First-principles data

Ca3Sr3P4 (P3m1, trigonal) was studied in DD-r2SCANH with spin-orbit coupling, where its difference between the lowest direct and fundamental band gaps (E_dir − E_g) in DD-r2SCANH equals 0.12 eV.
OsLi2O4 (P-421m, tetragonal) was studied in DFT-r2SCAN, where its current spin polarization P (maximized over direction) equals 0.0 %, its maximum altermagnetic spin splitting equals 0.00 eV, its average altermagnetic spin splitting equals 0.000 eV and its E(lowest non-altermagnetic order) − E(lowest altermagnetic order) equals 0.0 meV per magnetic atom.
Within r2SCAN+U, MnVO4 (Imma) is found to have a volumetric mass density of 4.46 g/cc.
Within r2SCAN+rVV10, Tl4Ge3Te8 (C2, monoclinic) is found to have a net magnetization of 0.0 μB/atom.